compound; symmetry; functional; volume-normalized absorption cross section of a small nanosphere in water (400–700 nm) [μm²/μm³]; volume-normalized absorption cross section of a small nanosphere in water (700–1350 nm) [μm²/μm³]
CSi3Ti5; P63/mcm; r2SCAN meta-GGA; 13; 5.0
Co2F8LiNi; Cmmm; r2SCAN+U; 1.9; 0.42
Al4CuPt; P4/mmm; r2SCAN meta-GGA; 28; 1.7
Mo2Co3Si; P63/mmc; r2SCAN meta-GGA; 8.8; 3.2
GaInSc6; P4/mmm; r2SCAN meta-GGA; 24; 5.2
CuNi5; Cmmm; r2SCAN meta-GGA; 16; 3.4
YAg2Zn2; I4/mmm; r2SCAN meta-GGA; 37; 2.5
Ag3AlCa2Sn4; P-4m2; r2SCAN meta-GGA; 12; 6.4
MgZrGe; Pnma; r2SCAN meta-GGA; 12; 5.1
LaSr2Te3; P-3m1; r2SCAN+rVV10; 4.2; 15
Al7Ca; Fm-3m; r2SCAN meta-GGA; 5.3; 1.9
mercury selenide; P63/m; r2SCAN+rVV10; 7.7; 2.5
CuNiScY; Amm2; r2SCAN meta-GGA; 20; 6.2
AuBa2In3Sn4; P-4m2; r2SCAN meta-GGA; 14; 4.7
AuBa2Mg; P4/mmm; r2SCAN meta-GGA; 34; 12
Rh3Si2Sm; P6/mmm; r2SCAN meta-GGA; 21; 3.7
Nd2Rh2In; P4/mbm; r2SCAN meta-GGA; 15; 4.2
Ag2AsSbSe4; Imma; r2SCAN meta-GGA; 6.1; 1.4
SrAgZn2In; Imm2; r2SCAN meta-GGA; 27; 3.7
BaCuInSn2; Imm2; r2SCAN meta-GGA; 13; 5.0
YRuIrSi2; I-4m2; r2SCAN meta-GGA; 19; 7.0
C15 Pt2Tm; -; r2SCAN meta-GGA; 9.4; 5.8
PtSi3V12; Pmmm; r2SCAN meta-GGA; 11; 3.1
IrNbRuZn; F-43m; r2SCAN meta-GGA; 5.2; 2.1
PdCu8; I4/mmm; r2SCAN meta-GGA; 24; 3.2
AuIr2Y4; R-3m; r2SCAN meta-GGA; 21; 7.3